Computed values

When CsRb2GaAs2 [Ibam] is calculated with r2SCAN+rVV10, the electrons per atom (filled shells, Cs 5p) is 5.9, the band centre from the valence band top (filled shells, Cs 5p) is -9.96 eV, the electrons per atom (filled shells, Rb 4p) is 6.0, the band centre from the valence band top (filled shells, Rb 4p) is -12.16 eV, the electrons per atom (filled shells, Ga 4s) is 1.1 and the band centre from the valence band top (filled shells, Ga 4s) is -6.07 eV.
We ran DFT (r2SCAN) on Co$_2$Sn$_5$ [#15] and found that its electrons per atom (filled shells, Co 3d) is 8.1, its band centre from the Fermi level (filled shells, Co 3d) is -1.45 eV, its electrons per atom (filled shells, Sn 5s) is 1.5, its band centre from the Fermi level (filled shells, Sn 5s) is -7.15 eV, its electrons per atom (filled shells, Sn 5p) is 2.5 and its band centre from the Fermi level (filled shells, Sn 5p) is -3.59 eV.